Task: estimate the r2SCAN meta-GGA result for Mg₃In (#194).
Answer: ΔH_f -0.11 eV atom⁻¹

Task: estimate the r2SCAN+rVV10 result for BaSr₂SnSe₄ (#166).
Answer: ΔH_f -1.86 eV atom⁻¹

When SeO2 (P42/mbc) is measured, the formation enthalpy is -225.39 kJ/mol (298.15 K, weighted mean of three determinations, combustion calorimetry).
Q: What does r2SCAN+D4 give for SeO₂ (#40)?
A: The ΔH_f is -0.73 eV atom⁻¹.

Q: What does DFT (PBEsol) give for AgBCl₄ (#82)?
A: The ΔH_f is -0.82 eV atom⁻¹.

Task: estimate the r2SCAN+rVV10 result for Heusler Ru2TaGa (Fm-3m).
Answer: ΔH_f -0.66 eV atom⁻¹

Task: estimate the r2SCAN meta-GGA result for CsNa₂ (#141).
Answer: ΔH_f 0.06 eV atom⁻¹

Task: estimate the r2SCAN+D4 result for HAsO₂ (#7).
Answer: ΔH_f -1.18 eV atom⁻¹

Q: What does r2SCAN meta-GGA give for BiRhO₃ (#160)?
A: The ΔH_f is -0.95 eV atom⁻¹.